Computed values

Crystal	Space group	System	Functional	Result
fluorite-type AuGa2	-	-	r²SCAN0	elastic tensor component C33 117 GPa; elastic tensor component C44 43.3 GPa; elastic tensor component C66 43.3 GPa
Zr3TaC2N2	R-3m, rhombohedral	-	PBEsol	elastic tensor component C33 481.2 GPa; elastic tensor component C44 213.9 GPa; νH 0.228; longitudinal sound velocity vl (polycrystalline) 7.669 km s⁻¹; polycrystalline transverse sound velocity 4.553 km s⁻¹; θD from elastic constants 659.8 K
V (vanadium metal)	Im-3m, cubic	-	optB88-vdW	elastic tensor component C33 266 GPa
HfZr5N6	P-62m, hexagonal	lattice parameters set to HfZr5O6 values	r2SCAN	elastic tensor component C33 500.3 GPa; elastic tensor component C44 125.1 GPa; νH 0.331; longitudinal sound velocity vl (polycrystalline) 6.718 km s⁻¹; polycrystalline transverse sound velocity 3.375 km s⁻¹; θD from elastic constants 481.4 K